Calculated properties

| crystal | method | d–d excitation energy to the ³T_2(F) state of nickel(II) [eV] | E(³T_1(F)) of Ni²⁺ [eV] | Ni(II) ³T1(P) d–d band energy [eV] |
|---|---|---|---|---|
| beta-magnesium sulfate | NEVPT2 | 0.77 | 1.41 | 3.10 |